At the DFT (PBEsol) level, breithauptite (NiSb) (at 5 GPa) shows a density of electronic states g(E) within roughly 0.2 eV on either side of the Fermi level of 0.473 states/eV per atom, a direction-averaged Drude plasma frequency of 6.482 eV, a ħω_p,ab of 6.667 eV, a Drude ħω_p (c-axis component) of 6.097 eV, a product of resistivity and electron mean free path, averaged over directions of 9.821 10⁻¹⁶ Ω m² and a bulk resistivity × MFP, basal plane of 9.560 10⁻¹⁶ Ω m².
According to DFT-LDA, rock-salt NbC [Fm-3m, no. 225] has a density of electronic states g(E) within roughly 0.2 eV on either side of the Fermi level of 0.355 states/eV per atom, a Fermi-surface average of vF of 8.268 10⁵ m/s, a GH of 229.2 GPa, a Hill-averaged Young's modulus of 559.8 GPa, a stiffness matrix element C11 of 751.7 GPa and a stiffness matrix element C12 of 125.9 GPa. Measurements on it find a shear modulus of 182 GPa, a Young's modulus of 580 GPa, a C11 of 620 GPa (rock salt, single crystal) and a C12 of 200 GPa (rock salt, single crystal).
According to DFT (r2SCAN), rock-salt ZrC [Fm-3m] has a density of electronic states g(E) within roughly 0.2 eV on either side of the Fermi level of 0.134 states/eV per atom, a direction-averaged Drude plasma frequency of 3.212 eV and a product of resistivity and electron mean free path, averaged over directions of 32.48 10⁻¹⁶ Ω m².
At the vdW-DF-cx level, bcc Rb (+0.8% biaxial strain in the (111) plane) shows a density of electronic states g(E) within roughly 0.2 eV on either side of the Fermi level of 0.764 states/eV per atom, a Fermi-surface average of vF of 8.021 10⁵ m/s, a direction-averaged Drude plasma frequency of 4.336 eV, a ħω_p,ab of 4.341 eV, a Drude ħω_p (c-axis component) of 4.327 eV and a product of resistivity and electron mean free path, averaged over directions of 22.02 10⁻¹⁶ Ω m². Experimentally, unstrained Rb (Im-3m) has a plasma energy of 3.65 eV (from optical plasma edge, core polarisation neglected).
At the PBEsol+D3(BJ) level, AuAg2Sb [P-3m1, no. 164] shows a density of electronic states g(E) within roughly 0.2 eV on either side of the Fermi level of 0.319 states/eV per atom and a Fermi-surface average of vF of 10.05 10⁵ m/s.
At the DFT (PBEsol) level, B1 YS shows a density of electronic states g(E) within roughly 0.2 eV on either side of the Fermi level of 0.443 states/eV per atom, a Fermi-surface average of vF of 8.945 10⁵ m/s, a direction-averaged Drude plasma frequency of 6.975 eV and a product of resistivity and electron mean free path, averaged over directions of 9.696 10⁻¹⁶ Ω m².
According to DFT (r2SCAN), vacancy-ordered double perovskite Cs2WCl6 has a density of electronic states g(E) within roughly 0.2 eV on either side of the Fermi level of 1.403 states/eV per atom.
At the LDA (VWN) level, a freestanding sheet of HfSTe (two layers, turned 180°, Te over Hf) shows a density of electronic states g(E) within roughly 0.2 eV on either side of the Fermi level of 0.240 states/eV per atom.
According to DFT (PBE), a sheet of TaSe2 has a density of electronic states g(E) within roughly 0.2 eV on either side of the Fermi level of 0.801 states/eV per atom.
According to DFT (PBEsol), MoRuCo2 [P4/mmm, no. 123] has a density of electronic states g(E) within roughly 0.2 eV on either side of the Fermi level of 0.847 states/eV per atom, a Fermi-surface average of vF of 3.294 10⁵ m/s, a GH of 168.6 GPa, a Hill-averaged Young's modulus of 426.5 GPa, a stiffness matrix element C11 of 458.4 GPa and a stiffness matrix element C12 of 253.9 GPa.
According to DFT (PBEsol), Li2PtGa [F-43m, no. 216] has a density of electronic states g(E) within roughly 0.2 eV on either side of the Fermi level of 0.333 states/eV per atom, a Fermi-surface average of vF of 8.755 10⁵ m/s, a GH of 36.62 GPa, a Hill-averaged Young's modulus of 97.13 GPa, a stiffness matrix element C11 of 112.3 GPa and a stiffness matrix element C12 of 83.55 GPa.
At the DFT (r2SCAN) level, NbVSi [P3m1, no. 156] shows a density of electronic states g(E) within roughly 0.2 eV on either side of the Fermi level of 0.526 states/eV per atom, a Fermi-surface average of vF of 4.819 10⁵ m/s, a direction-averaged Drude plasma frequency of 5.029 eV, a ħω_p,ab of 5.275 eV, a Drude ħω_p (c-axis component) of 4.497 eV and a product of resistivity and electron mean free path, averaged over directions of 11.44 10⁻¹⁶ Ω m².
At the DFT (PBEsol) level, NbSiAs [P4/nmm, no. 129] (+2% biaxial strain in the (001) plane, other dimensions held) shows a density of electronic states g(E) within roughly 0.2 eV on either side of the Fermi level of 0.256 states/eV per atom, a direction-averaged Drude plasma frequency of 1.969 eV, a ħω_p,ab of 1.983 eV, a Drude ħω_p (c-axis component) of 1.939 eV, a product of resistivity and electron mean free path, averaged over directions of 54.97 10⁻¹⁶ Ω m² and a bulk resistivity × MFP, basal plane of 52.87 10⁻¹⁶ Ω m².
According to DFT (PBEsol), a ZrN(10-10) slab [P6_3/mmc, no. 194] (5.5 Å film) has a density of electronic states g(E) within roughly 0.2 eV on either side of the Fermi level of 0.375 states/eV per atom.
At the DFT-LDA level, a freestanding sheet of VS2 [P-3m1, no. 164] (4 layers) shows a density of electronic states g(E) within roughly 0.2 eV on either side of the Fermi level of 0.640 states/eV per atom.
According to DFT (PBEsol), SrIn2 [P6_3/mmc, no. 194] has a density of electronic states g(E) within roughly 0.2 eV on either side of the Fermi level of 0.149 states/eV per atom.
At the DFT (PBE) level, AlB2-type VB2 (+1.5% uniaxial strain along [11-20], other dimensions held) shows a density of electronic states g(E) within roughly 0.2 eV on either side of the Fermi level of 0.399 states/eV per atom and a Fermi-surface average of vF of 4.950 10⁵ m/s.
At the DFT (r2SCAN) level, NdFeS3 [Pm-3m, no. 221] shows a density of electronic states g(E) within roughly 0.2 eV on either side of the Fermi level of 1.756 states/eV per atom, a spin polarization near the Fermi level of 50.28 % and a largest single-site spin moment (m_max) of 3.065 μB.
At the DFT (PBEsol) level, TiTa2C3 [P-3m1, no. 164] (on the lattice of ZrTa2C3) shows a density of electronic states g(E) within roughly 0.2 eV on either side of the Fermi level of 0.330 states/eV per atom, a direction-averaged Drude plasma frequency of 6.273 eV, a ħω_p,ab of 6.237 eV, a Drude ħω_p (c-axis component) of 6.346 eV, a product of resistivity and electron mean free path, averaged over directions of 9.277 10⁻¹⁶ Ω m² and a bulk resistivity × MFP, basal plane of 9.341 10⁻¹⁶ Ω m².
According to DFT (PBE), the (110) surface of PtNiGeSi [Pmm2] (9.5 Å film) has a density of electronic states g(E) within roughly 0.2 eV on either side of the Fermi level of 0.234 states/eV per atom.
At the DFT (PBEsol) level, NbCu3 [Pm-3m] (on the lattice of NbZn3) shows a density of electronic states g(E) within roughly 0.2 eV on either side of the Fermi level of 1.822 states/eV per atom, a Fermi-surface average of vF of 1.930 10⁵ m/s and a largest single-site spin moment (m_max) of 0.000 μB.
At the optB88-vdW level, SrCd2Ga2 [I4/mmm] shows a density of electronic states g(E) within roughly 0.2 eV on either side of the Fermi level of 0.346 states/eV per atom.
At the DFT (PBEsol) level, Heusler ScPd2Al [Fm-3m] shows a density of electronic states g(E) within roughly 0.2 eV on either side of the Fermi level of 0.476 states/eV per atom, a Fermi-surface average of vF of 6.336 10⁵ m/s, a GH of 42.31 GPa, a Hill-averaged Young's modulus of 115.7 GPa, a stiffness matrix element C11 of 181.0 GPa and a stiffness matrix element C12 of 128.2 GPa.
According to DFT (r2SCAN), B27-TiB has a density of electronic states g(E) within roughly 0.2 eV on either side of the Fermi level of 0.458 states/eV per atom.
At the DFT-LDA level, NbGa3 [I4/mmm, no. 139] shows a density of electronic states g(E) within roughly 0.2 eV on either side of the Fermi level of 0.156 states/eV per atom and a Fermi-surface average of vF of 3.598 10⁵ m/s.
At the DFT-LDA level, NiSn2 [P-3m1, no. 164] shows a density of electronic states g(E) within roughly 0.2 eV on either side of the Fermi level of 0.420 states/eV per atom and a Fermi-surface average of vF of 8.962 10⁵ m/s.
According to DFT-LDA, perovskite-type LuRh3B (on the lattice of ScRh3B) has a density of electronic states g(E) within roughly 0.2 eV on either side of the Fermi level of 0.605 states/eV per atom.
At the DFT-LDA level, Ta3Ru2W [P4/mmm] shows a density of electronic states g(E) within roughly 0.2 eV on either side of the Fermi level of 0.657 states/eV per atom.
At the DFT (r2SCAN) level, L12 ScAl3 [Pm-3m, no. 221] shows a density of electronic states g(E) within roughly 0.2 eV on either side of the Fermi level of 0.286 states/eV per atom.
According to PW91, VNbCN [P3m1, no. 156] has a density of electronic states g(E) within roughly 0.2 eV on either side of the Fermi level of 0.505 states/eV per atom and a Fermi-surface average of vF of 3.562 10⁵ m/s.
At the DFT (r2SCAN) level, Ti3WAl2C2 [P3m1, no. 156] shows a density of electronic states g(E) within roughly 0.2 eV on either side of the Fermi level of 0.349 states/eV per atom, a GH of 130.3 GPa, a Hill-averaged Young's modulus of 310.2 GPa, a stiffness matrix element C11 of 340.9 GPa, a stiffness matrix element C12 of 77.58 GPa and a stiffness matrix element C13 of 88.02 GPa.
According to DFT (PBEsol), cubic ReO3 (at 10 GPa) (remark: doubtful) has a density of electronic states g(E) within roughly 0.2 eV on either side of the Fermi level of 0.207 states/eV per atom.